[r2SCAN+rVV10] AgAu₄I₅ (P4̄2₁m): total spin moment per formula unit = 0.00 μB
[r2SCAN+rVV10] (NO)(PF6) (Pc): total spin moment per formula unit = 0.00 μB
[r2SCAN+U] CsGa₄KMnO₉ (Cm): total spin moment per formula unit = 0.00 μB
[PBEsol] CuLi₄Si₂Zn (P4̄m2): total spin moment per formula unit = 0.00 μB
[r2SCAN+U] Cu₃O₄Sr (Pm3̄n): total spin moment per formula unit = 0.00 μB
[r2SCAN+U] CrO₄V (Imma): total spin moment per formula unit = 0.00 μB
[PBE] FeS₂Ti (P3̄m1): total spin moment per formula unit = 2.24 μB
[PBEsol] GdP₂Y (R3̄m): total spin moment per formula unit = 6.97 μB
[r2SCAN+rVV10] C₁₃H₁₃Cl₂CuN₃OS (P1̄): total spin moment per formula unit = 1.00 μB
[r2SCAN] half-Heusler MnPdSb (F-43m): total spin moment per formula unit = 4.22 μB
[r2SCAN] Ba₃Ca₂N₆Si₂ (C2/c): total spin moment per formula unit = 0.00 μB
[r2SCAN] BaRh₆Sb₄ (I4mm): total spin moment per formula unit = 0.00 μB
[AM05] MnS₂ (Pa3̄) (remark: other calculations of this phase find no net moment): total spin moment per formula unit = 1.01 μB
[r2SCAN] K₂O₆PuTl (Fm3̄m): total spin moment per formula unit = 0.00 μB
[r2SCAN] K3PdCoO4 (Cmcm): total spin moment per formula unit = 0.00 μB
[PBEsol+SOC] Cr₅Ir (P4/mmm): total spin moment per formula unit = 0.67 μB
[r2SCAN+rVV10] BCuGe₂P₄ (I4̄): total spin moment per formula unit = 0.00 μB
[r2SCAN] BPt (P6₃/mmc): total spin moment per formula unit = 0.00 μB
[r2SCAN] Pb2CuF6 (P21): total spin moment per formula unit = 0.00 μB
[r2SCAN] Ru7Rh (P-6m2): total spin moment per formula unit = 0.00 μB
[r2SCAN+D4] Ge₃P₂Se₃ (R3m): total spin moment per formula unit = 0.00 μB
[r2SCAN] Sc8Hf2N9 (P-1): total spin moment per formula unit = 0.00 μB
[r2SCAN] MnNdSi (P4/nmm) (remark: 4f moments left out): total spin moment per formula unit = 0.00 μB
[PBE] D022 Ni₃V: total spin moment per formula unit = 0.00 μB
[r2SCAN] Al₃Ge (Pmma): total spin moment per formula unit = 0.00 μB
[PBEsol] UCuPO (P4/nmm) (remark: other calculations of this phase find no net moment): total spin moment per formula unit = 1.94 μB
[r2SCAN] Al₂C₂Sc (P3̄m1): total spin moment per formula unit = 0.00 μB
[r2SCAN] InSb₄ScSr₃ (P2₁2₁2₁): total spin moment per formula unit = 0.00 μB
[r2SCAN] Co₅Pd₂Pt (Cmmm) (remark: another spin order may be lower): total spin moment per formula unit = 11.01 μB
[PBE] orthorhombic MnCoSi (Pnma): total spin moment per formula unit = 3.47 μB
[r2SCAN+U+rVV10] Cl₆CsMgMo (P312): total spin moment per formula unit = 3.00 μB
[r2SCAN] Ga₂NTi₆ (I4/mmm): total spin moment per formula unit = 0.00 μB